Calculated properties

At the r2SCAN+rVV10 level, CeCsSiS₄ (space group #62) shows a main component V_zz of the EFG tensor at Cs of 6.74 ×10²¹ V/m², an EFG asymmetry parameter η at the Cs site of 0.20, a Cs quadrupolar coupling constant C_Q (absolute value) of 0.559 MHz, a highest pure quadrupole resonance frequency of cesium of 0.119 MHz, a main component V_zz of the EFG tensor at Si of -1.06 ×10²¹ V/m² and an EFG asymmetry parameter η at the Si site of 0.28.